| Formula | Space group | Theory | Remark | Result |
|---|---|---|---|---|
| Na$_{2}$Mg$_{2}$AsBi | P4mm | HSE06 | - | volume of the unit cell 154.8 Å³; number of formula units Z 1; volume per atom 25.81 Å³ |
| Cd$_{3}$SeTe$_{2}$ | P3m1 | Stillinger-Weber (force field) | - | volume of the unit cell (Z = 1) 190.8 Å³ |
| MnVPt6Ni | Fmm2 | PBEsol | - | volume of the unit cell (36 atoms) 503.2 Å³ |
| GeSi3 | C2/m | LDA | - | volume of the unit cell (16 atoms) 321.0 Å³; volume per atom 20.06 Å³ |
| Ir$_{2}$MnHf | Fm$\bar{3}$m | r2SCAN+rVV10 | - | volume of the unit cell (Z = 4) 251.3 Å³; volume per atom 15.70 Å³ |
| Hf | Fm$\bar{3}$m | PET-OMAD-S (machine-learned potential) | - | volume of the unit cell (4 atoms) 86.56 Å³; volume per atom 21.64 Å³ |
| fergusonite NbPrO$_{4}$ | - | r²SCAN | - | volume of the unit cell 327.8 Å³; number of atoms in the cell 24 |
| Al$_{3}$InAs$_{4}$ | Fmm2 | HSE06 | - | volume of the unit cell 770.6 Å³; number of atoms in the cell 32 |
| Al$_{2}$WNb$_{3}$B$_{2}$ | P3m1 | HISS | - | volume of the unit cell (Z = 1) 116.3 Å³ |
| Pt$_{3}$WRe$_{2}$Hf$_{6}$ | Cmmm | HSEsol | - | volume of the unit cell (Z = 2) 418.9 Å³ |
| ZnLuLi | P$\bar{6}$2m | MS-B86bl | - | volume of the unit cell 180.1 Å³; number of atoms in the cell 9 |
| Li3TaSe4 | C2/c | r2SCAN+rVV10 | - | volume of the unit cell 1254 Å³; number of atoms in the cell 64 |
| RhIr$_{3}$Cr$_{4}$ | I4/mmm | MS-PBEl | - | volume of the unit cell 202.5 Å³; number of atoms in the cell 16 |
| GaY | Cmcm | SevenNet-l3i5 (machine-learned potential) | - | volume of the unit cell 193.5 Å³; number of atoms in the cell 8 |
| TiNb$_{2}$Mg$_{2}$ | I4/mmm | PBEsol | - | volume of the unit cell (Z = 2) 184.6 Å³ |
| hexagonal NiMnGe | P6$_{3}$/mmc | r²SCAN | - | volume of the unit cell (6 atoms) 78.42 Å³ |
| Y$_{2}$SrO$_{4}$ | Fd$\bar{3}$m | HSE06 | - | volume of the unit cell 930.4 Å³; number of atoms in the cell 56 |
| CoMo$_{2}$Ti$_{3}$ | P4/mmm | MACE-MPA-0 (machine-learned potential) | - | volume of the unit cell (Z = 1) 89.89 Å³ |
| ZrHfY$_{4}$P$_{6}$ | Cmmm | PBEsol | doubtful: it relaxed to a cell whose proportions differ from the given one's by over 8% | volume of the unit cell 487.2 Å³; number of atoms in the cell 24 |
| Zr2NbCN2 | P-3m1 | SevenNet-0 (machine-learned potential) | - | volume of the unit cell 72.96 Å³; number of formula units Z 1 |
| RuTiSi | Pnma | r²SCAN | - | volume of the unit cell 173.1 Å³; number of formula units Z 4 |
| BaCaHf2O6 | #121 | PBEsol | - | volume of the unit cell 270.1 Å³; number of formula units Z 2 |
| Sn$_{2}$Ir | Fm$\bar{3}$m | MS0 | - | volume of the unit cell (12 atoms) 252.9 Å³ |
| TiMn$_{2}$O$_{6}$ | P4$_{2}$/mnm | r²SCAN | - | volume of the unit cell (Z = 2) 172.6 Å³ |
| Co6BGe2 | P-62m | PBEsol | - | volume of the unit cell 94.04 Å³; number of formula units Z 1 |
| AgCoSb$_{2}$ | P$\bar{3}$m1 | HSE06 | - | volume of the unit cell 80.10 Å³; number of formula units Z 1 |
| CrAg$_{5}$O$_{4}$ | Pmn2$_{1}$ | PBE+U | - | volume of the unit cell (Z = 2) 311.0 Å³ |
| T-TaYO$_{4}$ | I4$_{1}$/a | PBEsol | - | volume of the unit cell (Z = 4) 290.6 Å³ |
| Mg$_{2}$SeI$_{2}$ | P$\bar{3}$m1 | r2SCAN+D4 | - | volume of the unit cell (5 atoms) 142.1 Å³; volume per atom 28.42 Å³ |
| SnZn$_{2}$AuNa | I4mm | SevenNet-l3i5 (machine-learned potential) | - | volume of the unit cell 217.0 Å³; number of formula units Z 2 |
| TiSnBa$_{2}$O$_{6}$ | Amm2 | revPBE | - | volume of the unit cell 292.4 Å³; number of formula units Z 2; volume per atom 14.62 Å³ |
| AgCa$_{2}$LiI$_{6}$ | R3 | r2SCAN+D4 | - | volume of the unit cell (hexagonal axes, Z = 3) 1070 Å³ |